Computed values

cubic Ta1 Ti1 W2 in F-43m was studied in r2SCAN+SOC, where its enthalpy of formation equals -0.02 eV per atom.
Within r2SCAN+rVV10, the (10-14) surface of RbHoSe2 in R-3m (ending in Se over RbHo, from the bulk band edges) (remark: 4f levels left out) is found to have a surface ionization potential of 4.76 eV.
hexagonal N1 Ru1 V2 in P6_3/mmc was studied in r2SCAN with the coupling to phonons, where its Sommerfeld constant γ from r2SCAN equals 7.99 mJ/(mol K²).
Within DFT (PBEsol), Ni2SSe in I-4m2 is found to have a computed E_gap of 0.00 eV.
trigonal In1 Nb1 S1 Se1 in P3m1 was studied in DFT (r2SCAN), where its second-order elastic constant C11 equals 128 GPa, its second-order elastic constant C12 equals 38.9 GPa and its second-order elastic constant C44 equals 9.7 GPa.
Dy2NiMnO6 in P21/c was studied in r2SCAN+U shifted to the HSE06 gap, where its long-wavelength limit of the optical refractive index n∞ equals 2.29, its high-frequency dielectric constant equals 5.24, its refractive index n (λ = 589 nm) equals 2.41, its optical anisotropy Δn in the long-wavelength limit equals 0.048, its birefringence Δn at 589 nm equals 0.060 and its V-number equals 12.
Within r2SCAN+rVV10, amorphous 60HfO2·40WO3 (remark: a learned potential made the glass; the cells have voids) is found to have a clamped-ion relative permittivity of 3.82 and a static dielectric constant ε0 of 15.7.
trigonal cesium hexafluorotitanate in P-3m1 was studied in DFT (r2SCAN), where its K/G equals 2.09, its longitudinal speed of sound equals 3.14 km s⁻¹, its transverse speed of sound equals 1.69 km s⁻¹, its average speed of sound equals 1.89 km s⁻¹, its Debye temp. equals 213 K and its amorphous limit of the lattice thermal conductivity equals 0.52 W/mK.
Within hybrid DFT (HSE06), monoclinic Bi1 In3 S6 Sb2 in Cm (remark: doubtful: it includes the strain energy of another functional's geometry) is found to have a mixing enthalpy with respect to R3m InBiS2 and R3m InSbS2 of -4.976 meV atom⁻¹.
Within r2SCAN shifted to the HSE06 gap, tetragonal Al1 B1 Li2 S4 in I-4 is found to have a long-wavelength limit of the optical refractive index n∞ of 2.14, a high-frequency dielectric constant of 4.57, a refractive index n (λ = 589 nm) of 2.20, an optical anisotropy Δn in the long-wavelength limit of 0.009, a birefringence Δn at 589 nm of 0.013 and a V-number of 26.
Cs2SrPu2O7 in I4/mmm was studied in DFT (r2SCAN), where its E_hull equals 24 meV atom⁻¹, its cohesion energy equals 5.27 eV per atom and its theoretical density equals 7.17 g cm⁻³.
Within DFT (r2SCAN), rhombohedral Co3 Ni2 in R-3m is found to have an electronic density of states at the Fermi level N(EF) of 0.79 per eV per atom.